{"compound": "As3 Ga2 In2 P1", "space_group": "No. 8", "method": "DFT (PBEsol)", "unit-cell volume [Å³]": 395.9, "number of formula units Z": 2}
{"compound": "Au1 La1 Sn1 Sr1", "space_group": "No. 216", "method": "r2SCAN meta-GGA", "unit-cell volume [Å³]": 478.1, "number of atoms in the cell": 16}
{"compound": "Al3 B1 N6 Y2", "space_group": "No. 146", "method": "PET-OMat-S (machine-learned potential)", "unit-cell volume (hexagonal axes) [Å³]": 464.1, "number of atoms in the cell": 36}
{"compound": "SnPtTe4", "space_group": "P2/m", "method": "PBE+D3(BJ)", "unit-cell volume (6 atoms) [Å³]": 160.7}
{"compound": "S", "space_group": "No. 51", "method": "MACE-MPA-0 (machine-learned potential)", "remark": "doubtful: it relaxed to a cell whose proportions differ from the given one's by over 8%", "unit-cell volume (4 atoms) [Å³]": 91.41, "volume per atom [Å³]": 22.85}
{"compound": "BaSb", "space_group": "P-6m2", "method": "r²SCAN+rVV10", "unit-cell volume [Å³]": 170.9, "number of atoms in the cell": 4, "volume per atom [Å³]": 42.73}
{"compound": "Mg1 S3 Se3 Zn5", "space_group": "No. 156", "method": "SevenNet-0 (machine-learned potential)", "unit-cell volume [Å³]": 268.7, "number of atoms in the cell": 12, "volume per atom [Å³]": 22.39}
{"compound": "ordered Sr0.5Ca1.5Sn", "space_group": "No. 224", "method": "r2SCAN meta-GGA", "unit-cell volume [Å³]": 451.4, "number of atoms in the cell": 12}